{"formula": "Tl2Ni2O7", "sg": "Fd-3m", "case": "temperature: 900, bands: hse06, carriers: electrons, doping: 19", "xc": "AMSET without the carriers' screening of phonons (r2SCAN's bands fitted to HSE06's, with spin-orbit coupling)", "Seebeck coefficient with 10¹⁹ electrons per cm³ at 900 K by AMSET [μV/K]": -727}